Simulation summary

| crystal | functional | remark | result |
|---|---|---|---|
| monolayer PtSe2 contacted by Pb(100) | r²SCAN+rVV10 | - | ideal work of separation (unrelaxed) 0.464 J/m^2; equilibrium interlayer distance deq 2.938 Å; work function Φ of the contact 3.953 eV; sheet-induced vacuum level shift 0.775 eV |
| monolayer PtS2 contacted by Au(110) | r²SCAN+rVV10 | - | ideal work of separation (unrelaxed) 0.882 J/m^2; equilibrium interlayer distance deq 2.34 Å; work function Φ of the contact 5.08 eV; sheet-induced vacuum level shift 0.000320 eV |
| monolayer MoS2 contacted by Fe(110) | r²SCAN+rVV10 | - | ideal work of separation (unrelaxed) 1.623 J/m^2; equilibrium interlayer distance deq 2.126 Å; work function Φ of the contact 4.972 eV; sheet-induced vacuum level shift -0.059 eV |
| monolayer antimonene contacted by Sc(0001) | r²SCAN+rVV10 | the sheet didn't stay whole | ideal work of separation (unrelaxed) 3.231 J/m^2; equilibrium interlayer distance deq 2.265 Å; work function Φ of the contact 3.501 eV; sheet-induced vacuum level shift 0.792 eV |
| monolayer SnSe contacted by NbS2 | r²SCAN+rVV10 | - | ideal work of separation (unrelaxed) 0.486 J/m^2; equilibrium interlayer distance deq 2.96 Å; work function Φ of the contact 6.27 eV; sheet-induced vacuum level shift -1.36 eV |
| monolayer MoSe2 on NbC(100) | r²SCAN+rVV10 | - | ideal work of separation (unrelaxed) 0.591 J/m^2; equilibrium interlayer distance deq 3.11 Å; work function Φ of the contact 3.73 eV; sheet-induced vacuum level shift 0.398 eV |
| monolayer phosphorene contacted by Pt(100) | r²SCAN+rVV10 | the sheet didn't stay whole | ideal work of separation (unrelaxed) 3.23 J/m^2; equilibrium interlayer distance deq 2.03 Å; work function Φ of the contact 5.81 eV; sheet-induced vacuum level shift -1.43 eV |
| monolayer phosphorene contacted by Re(10-10) | r²SCAN+rVV10 | the sheet didn't stay whole | ideal work of separation (unrelaxed) 3.97 J/m^2; equilibrium interlayer distance deq 1.63 Å; work function Φ of the contact 4.83 eV; sheet-induced vacuum level shift -0.0589 eV |
| monolayer ZrS3 contacted by Pt(111) | r²SCAN+rVV10 | - | ideal work of separation (unrelaxed) 1.07 J/m^2; equilibrium interlayer distance deq 2.42 Å; work function Φ of the contact 5.85 eV; sheet-induced vacuum level shift -1.01 eV |
| monolayer HfSe2 contacted by Re(0001) | r²SCAN+rVV10 | - | ideal work of separation (unrelaxed) 1.230 J/m^2; equilibrium interlayer distance deq 2.473 Å; work function Φ of the contact 5.035 eV |
| monolayer phosphorene contacted by MoSi2(110) | r²SCAN+rVV10 | - | ideal work of separation (unrelaxed) 1.67 J/m^2; equilibrium interlayer distance deq 2.48 Å; work function Φ of the contact 4.09 eV; sheet-induced vacuum level shift 0.476 eV |
| monolayer α-In2Se3 (tetrahedral In down) contacted by AuAl2(111) | r²SCAN+rVV10 | - | ideal work of separation (unrelaxed) 0.464 J/m^2; equilibrium interlayer distance deq 2.65 Å; work function Φ of the contact 4.43 eV; sheet-induced vacuum level shift 1.06 eV |